## Hf4Mn3Ru (P4/mmm)
r2SCAN meta-GGA results
energy above hull: 101 meV/atom
cohesive energy: 5.40 eV/atom
states at Fermi level: 0.61 per eV per atom
unenhanced Sommerfeld coefficient: 11.44 mJ/(mol K²)
density: 12.37 g/cm³
formation energy with spin-orbit coupling: -0.235 eV/atom